G0W0+BSE gives lead tetragermanate (PbGe4O9) (space group C2, No. 5) a binding energy of the lowest zero-momentum exciton of 0.827 eV, a lowest bright exciton energy of 4.767 eV and a refractive index at λ = 589 nm from the Bethe–Salpeter equation of 2.046. Experimentally, PbGe4O9 (otjisumeite) has a refractive index of 1.943 (single crystal, at 589 nm, greatest principal value). r2SCAN+U predicts that gadolinium manganite (GdMnO3) (space group Pnma, No. 62) (for T = 300 K) has a lattice thermal conductivity κ_L of 5.8 W/mK, an isotopically pure κ_ph of 5.8 W/mK, a polycrystalline lattice thermal conductivity (100 nm grain size) of 4.0 W/mK, a lattice heat diffusivity of 2.0 mm²/s, a C_V per unit volume of 2.84 MJ/(m³ K) and a heat-capacity-weighted anharmonic linewidth (% of frequency) of 1.9. HSE06 + spin-orbit coupling predicts that hole transport in Hg3BeS4 (space group I-42m, No. 121) has a Seebeck coefficient S at T = 600 K and doping concentration 1e+18 cm⁻³ of 676 μV/K, a Seebeck coefficient S at T = 600 K and doping concentration 1e+19 cm⁻³ of 479 μV/K, a Seebeck coefficient S at T = 600 K and doping concentration 1e+20 cm⁻³ of 289 μV/K and a Seebeck coefficient S at T = 600 K and doping concentration 1e+21 cm⁻³ of 135 μV/K. r2SCAN gives BeGeAsP (space group I212121) an electric field gradient V_zz at Be of 0.086 ×10²¹ V/m², an asymmetry parameter of the electric field gradient at Be of 0.62, a magnitude of the Be quadrupole coupling constant of 0.110 MHz, a maximum beryllium nuclear quadrupole resonance (NQR) frequency of 0.059 MHz, an electric field gradient V_zz at Ge of -0.71 ×10²¹ V/m² and an asymmetry parameter of the electric field gradient at Ge of 0.02. r2SCAN+U shifted to the HSE06 gap gives LiWO3 (space group C2/m, No. 12) a calculated absorption edge offset above E_g of 0.10 eV, a threshold energy for direct absorption of 10 per micrometer of 2.62 eV, a coefficient of direct absorption for 589 nm light of 0.00 per μm and a photovoltaic efficiency limit of a 0.5 μm film from direct optical transitions of 15.0 %. PBEsol predicts that TaMo5 (space group P2/m, No. 10) (-1% strain applied along the [100] axis) (remark: doubtful: it relaxed to a cell whose proportions differ from the given one's by over 8%) has a minimum optical phonon frequency ω_min at the Γ point (imaginary modes negative) of 160.1 cm⁻¹. PET-OMat-S (machine-learned potential) predicts that V4SiC2S (space group P-6m2, No. 187) has a B_0 of 186 GPa. r2SCAN predicts that SrLaN4 (space group C2) has a hyperbolic bandwidth of 1.29 eV and a mean imaginary part of the interband dielectric function from 800 to 2500 nm of 11. r2SCAN+rVV10 gives Sr2SnSe4 (space group Ama2, No. 40) an E_form of -1.5 eV per atom. GW (G0W0 from r2SCAN) predicts that Sc2TeSe2 (space group Fddd, No. 70) (start: r²SCAN) has a calculated band gap of 1.2 eV. HSE06 + spin-orbit coupling predicts that electrons in the conduction band of BaAgNbS4 (space group P21/m, No. 11) has a Seebeck coefficient S at T = 600 K and doping concentration 1e+18 cm⁻³ of -788 μV/K, a Seebeck coefficient S at T = 600 K and doping concentration 1e+19 cm⁻³ of -590 μV/K, a Seebeck coefficient S at T = 600 K and doping concentration 1e+20 cm⁻³ of -392 μV/K and a Seebeck coefficient S at T = 600 K and doping concentration 1e+21 cm⁻³ of -195 μV/K. r2SCAN predicts that Zr9S2 (space group I41/amd, No. 141) (for T = 600 K) (remark: metallic, and in good metals electrons carry most of the heat; the lattice part leaves out scattering by electrons, so may be too high) has a lattice thermal conductivity along the a axis within a single 100 nm grain of 1.9 W/mK, a b-axis κ_ph within one 100 nm crystallite of 1.9 W/mK and a grain-interior phonon thermal conductivity parallel to c at 100 nm grain size of 1.5 W/mK. r2SCAN predicts that Rb2Np(PO4)2 (space group P-3, No. 147) has an E_above_hull of 0.0 meV per atom, an atomisation energy per atom of 5.50 eV per atom, a calculated density of 4.21 g/cm³ and a formation energy with SOC of -2.781 eV per atom. HSE06 gives Mg6NbSb2N9 (space group C2/m, No. 12) a calculated SOC-corrected band gap of 2.76 eV. r2SCAN predicts that La2RuIrP2O2 (space group P-4m2, No. 115) has an avg. Bader charge (La) of 2.01 e, an avg. Bader charge (Ru) of -0.04 e, an avg. Bader charge (Ir) of -0.51 e, an avg. Bader charge (P) of -0.39 e and an avg. Bader charge (O) of -1.34 e. r2SCAN gives Cu2Ge2As3P (space group C2) an avg. Bader vol. (Cu) of 15.1 Å3, an avg. Bader vol. (Ge) of 18.7 Å3, an avg. Bader vol. (As) of 24.7 Å3 and an avg. Bader vol. (P) of 22.7 Å3. r2SCAN predicts that the (100) surface of L12 TaIr3 (terminated by half a plane of Ir over TaIr) has a work function φ of 4.6 eV. r2SCAN gives CdGa4P4S (space group R3m, No. 160) (for T = 600 K) a median mean free path of heat carriers of 54 nm, a median phonon group velocity (heat-carrying modes) of 2.6 km/s and a median relaxation time τ of the heat carriers of 23 ps. r2SCAN gives LaAsO (space group P21/m, No. 11) a density of states at the Fermi energy of 0.14 per eV per atom. r2SCAN+D3(BJ) gives neon (Ne) (space group Fm-3m, No. 225) a B_0 of 4 GPa. As measured, Ne (solid, Fm-3m) has a bulk modulus of 1 GPa (isothermal). MACE-MPA-0+D3(BJ) (machine-learned potential) gives ordered Al0.5Ga0.5N (space group P3m1, No. 156) (-1.2% strain applied along the [0001] axis) a mean atomic volume of 11 Å^3/atom. r2SCAN predicts that Sc2MgCSb (space group P4/mmm, No. 123) has an absorption cross section per unit volume of a small sphere in water from 400 to 700 nm of 11 μm²/μm³ and an absorption cross section per unit volume of a small sphere in water from 700 to 1350 nm of 7.1 μm²/μm³. r2SCAN predicts that SrNi3Cu9 (space group C2/m, No. 12) has an absorption cross section per unit volume of a small sphere in water from 400 to 700 nm of 19 μm²/μm³ and an absorption cross section per unit volume of a small sphere in water from 700 to 1350 nm of 5.0 μm²/μm³. HSE06 predicts that the (110) surface of strontium dioxide (SrO2) (space group C2/c, No. 15) (terminated by O over Sr, from the bulk band edges) has a CBM depth below vacuum of 0.6 eV. r2SCAN gives AlPSSe3 (space group P1, No. 1) a minimum optical phonon frequency ω_min at the Γ point (imaginary modes negative) of 63.60 cm⁻¹, a mean clamped-ion dielectric constant of 5.548 and a direction-averaged n(0) of 2.356. r2SCAN+rVV10 predicts that amorphous silicon aluminum calcium oxide (Si0.65Al0.2Ca0.15O1.75) (remark: a learned potential made the glass) has a mass density (ρ) of 2.455 g/cm³, an E of 68.480 GPa, a ⟨CN_cation⟩ of 4.323, an average bond length of 1.814 Å and a formation energy per atom of -3.078 eV per atom. r2SCAN with HSE06 band edges predicts that antisite vanadium on the Hf sublattice in hafnium vanadate (HfV2O7) (space group Pa-3, No. 205) has an unpaired electron count at charge +1 of 0.00, an unpaired electron count at charge 0 of 1, an unpaired electron count at charge -1 of 2 and an unpaired electron count at charge -2 of 3. rev-vdW-DF2 gives an ultrathin sheet of WVS4 (space group Cm, No. 8) (thickness 1 layer) a cleaving energy of 0.4 J m⁻². HLE17 gives NiAs-type MgTe (space group P63/mmc) (+1% uniaxial strain along [1-100]) a directionally averaged hole effective mass (harmonic mean) of 0.386 m0. HSE06 gives Fr2PaI6 (space group Fm-3m, No. 225) a calculated band gap of 3.2 eV. r2SCAN predicts that MoIrAl3 (space group P-3m1, No. 164) has a mean atomic volume of 15 Å^3/atom. r2SCAN+U+rVV10 gives CuPtCl5 (space group C2/c, No. 15) an avg. Bader charge (Cu) of 0.75 e, an avg. Bader charge (Pt) of 1.02 e and an avg. Bader charge (Cl) of -0.35 e.